DFT results

r²SCAN+rVV10 run on triclinic Pb₂HgCrO₆ [P-1] finished: formation energy = -1.5 eV per atom
DFT (r2SCAN) run on trigonal SrHf₂N₃ [P-3m1] finished: density = 10.15 g/cm³, energy above competing phases = -6 meV/atom, cohesive energy = 6.54 eV/atom, states at Fermi level = 0.20 per eV per atom
DFT (r2SCAN) run on hexagonal ZrNiGa [P-62m] finished: formation energy = -0.7 eV per atom
r²SCAN+rVV10 run on amorphous Si73Al15Na12 oxide (remark: a learned potential made the glass; the cells have voids) finished: Cahill-Pohl minimum thermal conductivity at 300 K = 1.0 W/(m K), Cahill-Pohl minimum thermal conductivity at high temperature = 1.2 W/(m K), longitudinal speed of sound = 5.72 km/s, transverse speed of sound = 3.41 km/s
r²SCAN+rVV10 run on triclinic C₁₂H₁₂Cl₂N₂O₄S [P-1] finished: electron mass (at 21° from the normal to the bc plane) = 4.2 m_e, electron mass (at 20° from b) = 9.8 m_e
r²SCAN+rVV10 run on BiIn2S4 [P4/nnc], at 300 K finished: lattice thermal conductivity within one 100 nm grain (a) = 1.3 W/(m K), lattice thermal conductivity within one 100 nm grain (b) = 1.3 W/(m K), lattice thermal conductivity within one 100 nm grain (c) = 2.1 W/(m K)
GW (G0W0 from r²SCAN) run on hexagonal BaZn₃ScGaO₇ [P6₃mc] finished: theoretical band gap = 4.7 eV
r²SCAN + spin-orbit coupling run on MnVSe4 [P2/m] finished: orbital moments (spins along b, V) = -0.025 μB
DFT (LDA) run on CaBeSe2 [I-42d] finished: hole mass (harmonic mean over directions) = 0.384 m_e
r²SCAN+rVV10 with HSE06 band edges run on monoclinic Ba₂CaAl₂P₄ [C2/m], Al_{Ca} finished: transition level above valence band (+1/0) = 1.00 eV, transition level below conduction band (+1/0) = 0.02 eV
DFT (r2SCAN) run on tetragonal Ru₂MoSi [P4/mmm] finished: elastic constant (C11) = 538 GPa, elastic constant (C12) = 133 GPa, elastic constant (C13) = 221 GPa, elastic constant (C33) = 442 GPa, elastic constant (C44) = 166 GPa, elastic constant (C66) = 137 GPa
DFT-PBEsol run on trigonal Ta₃Ti₃CN₂ [P3m1] finished: volume = 13 Å³ per atom
DFT (r2SCAN) run on rhombohedral AgVCl₆ [R-3] finished: volume = 23 Å³ per atom
DFT (r2SCAN) run on tetragonal Cs₂AgCdF₆ [I4/mmm] finished: electron mass (in the ab plane) = 2.3 m_e
r²SCAN+rVV10 run on monoclinic In₅Te₆ [C2/m] finished: nearest neighbours (In–Te) = 2.98 Å
hybrid DFT (HSE06) run on monoclinic C₄H₁₀N₂O₁₀Zn [C2/c], (001) facet, outermost layer H, subsurface O and H, from the bulk band edges finished: surface ionization energy = 8.2 eV
DFT (r2SCAN) run on monoclinic YPdSi₃ [P2/m] finished: colour CIELAB (L*) = 76, colour CIELAB (a*) = 1, colour CIELAB (b*) = 0.00, colour CIELAB (C*) = 1
r²SCAN with HSE06 band edges run on Sr6CaZr(BO3)6 [R-3], N on O's site, site 18f at 0.04 0.16 0.38 finished: transition level above valence band (+1/0) = 0.68 eV, transition level below conduction band (+1/0) = 5.40 eV, transition level above valence band (0/-1) = 2.26 eV, transition level below conduction band (0/-1) = 3.82 eV
DFT (r2SCAN) run on HfCo4In [F-43m] finished: mean Bader basin volume (Hf) = 13.5 Å³, mean Bader basin volume (Co) = 13.1 Å³, mean Bader basin volume (In) = 17.0 Å³
Boltzmann equation in the hybrid HSE06 run on monoclinic Cs₃CuSiTe₃Se [Cm], temperature: 300 finished: mean lattice thermal conductivity in HSE06 at 300 K = 0.26 W/(m K), lattice thermal conductivity in its worst direction at 300 K by the Boltzmann equation in HSE06 = 0.19 W/(m K), ratio of the best direction's lattice thermal conductivity to the worst's at 300 K by the Boltzmann equation in HSE06 = 2.01, mean width of the phonons, as a share of their frequency, at 300 K by the Boltzmann equation in HSE06 = 6.63 %, share of the lattice thermal conductivity that is tunnelling between modes at 300 K by the Boltzmann equation in HSE06 = 25.82 %
r²SCAN+rVV10 shifted to the HSE06 gap run on monoclinic C₄H₈Cl₄N₃O₂P₃ [Cc] finished: refractive index at long wavelengths = 1.67, electronic permittivity = 2.80, refractive index at 589 nm = 1.69, birefringence at long wavelengths = 0.027, birefringence at 589 nm = 0.028, Abbe number = 54
DFT (r2SCAN) run on trigonal Sr₃MgOs₂O₉ [P-3m1] finished: energy above hull = 0.0 meV/atom, cohesive energy = 5.62 eV/atom, density = 7.30 g/cm³, formation energy with spin-orbit coupling = -2.357 eV/atom
HSE06+D3(BJ) run on tetragonal H₄NI [P4/nmm] finished: formation energy = -0.6 eV per atom [measured: H4NI (Fm-3m): formation enthalpy = -48.39 kcal/mol (298 K)]
DFT (r2SCAN) run on DyCoC2 [Amm2] finished: wavelength (dip in reflectance) = 560 nm, reflectance (dip in reflectance) = 33 %